Calculated properties

CaB2C2 (space group I4/mcm) by r2SCAN+rVV10 -> atomic volume 10.5 A^3/atom
SrLa2Zn6 (space group P6/mmm) by r²SCAN -> free-carrier plasma energy without interband screening 3.54 eV, smallest eigenvalue of the unscreened plasma frequency tensor 3.12 eV, lowest plasmon energy 11.14 eV, plasmonic quality factor −ε1/ε2 at 633 nm 0.78, solar absorptance αs (opaque) 34 %, daylight transmission at 10 nm thickness 36 %